First-principles data

Task: estimate the MACE-MPA-0 (machine-learned potential) result for RuVHf<sub>2</sub> (P4/mmm, no. 123) (remark: not the ground state).
Answer: cell volume V 70.37 Å³, number of atoms in the cell 4 and volume per atom 17.59 Å³

Q: What does DFT (r2SCAN) give for TaBa<sub>2</sub>NO<sub>3</sub> (Cmcm, no. 63)?
A: The volume of the conventional unit cell is 456.1 Å³ and the number of formula units Z is 4.

Q: What does DFT (r2SCAN) give for NiCoCa<sub>2</sub>N<sub>2</sub> (Pmmm, no. 47)?
A: The conventional cell volume is 87.14 Å³ and the number of formula units Z is 1.

Q: What does DFT (PBE) give for Nb<sub>2</sub>Zr<sub>3</sub>Si<sub>3</sub>C (P6<sub>3</sub>/mcm, no. 193)?
A: The unit cell volume is 290.2 Å³ and the number of atoms in the cell is 18.

Task: estimate the DFT (PBEsol) result for TiHf<sub>2</sub>KN<sub>4</sub> (Pm, no. 6).
Answer: unit cell volume 198.1 Å³ and number of atoms in the cell 16

Q: What does r²SCAN+U give for FeCd<sub>2</sub>GeO<sub>4</sub> (P1, no. 1)?
A: The unit-cell volume is 109.8 Å³ and the number of formula units Z is 1.

Task: estimate the PET-OMat-S (machine-learned potential) result for K2MnCl4Br2 (I4/mmm).
Answer: unit cell volume 518.0 Å³ and number of formula units Z 2

Task: estimate the DFT (r2SCAN) result for TiBaO<sub>3</sub> (I4cm, no. 108).
Answer: cell volume (40 atoms) 519.6 Å³

Task: estimate the DFT-LDA result for Sc<sub>6</sub>Mg<sub>2</sub>O (Fm-3m, no. 225).
Answer: conventional cell volume 700.4 Å³, number of formula units Z 4 and volume per atom 19.46 Å³

Q: What does DFT (PBEsol) give for AgTl<sub>2</sub>Sb (Amm2, no. 38)?
A: The unit cell volume is 221.5 Å³ and the number of atoms in the cell is 8.

Task: estimate the DFT (r2SCAN) result for Mg2NiRu3Sn2 (R3m).
Answer: unit cell volume (hexagonal axes) 365.0 Å³ and number of formula units Z 3

Task: estimate the DFT (PBE) result for B20 CoSi (P213).
Answer: unit cell volume (8 atoms) 86.90 Å³ and volume per atom 10.86 Å³

Q: What does SevenNet-l3i5+D3(BJ) (machine-learned potential) give for AlGa<sub>5</sub>P<sub>5</sub>As (P1, no. 1)?
A: The cell volume V is 250.9 Å³ and the number of formula units Z is 1.

Q: What does r²SCAN+rVV10 give for Pd<sub>3</sub>Sr<sub>2</sub>Sb<sub>2</sub> (P2<sub>1</sub>/c, no. 14)?
A: The conventional cell volume (Z = 2) is 351.8 Å³.

Task: estimate the DFT (r2SCAN) result for Mo<sub>2</sub>KO<sub>4</sub> (C2/c, no. 15).
Answer: unit-cell volume (Z = 8) 755.4 Å³ and volume per atom 13.49 Å³

Q: What does DFT (r2SCAN) give for Al<sub>2</sub>LaGe<sub>2</sub> (P-3m1, no. 164)?
A: The unit cell volume is 112.2 Å³ and the number of atoms in the cell is 5.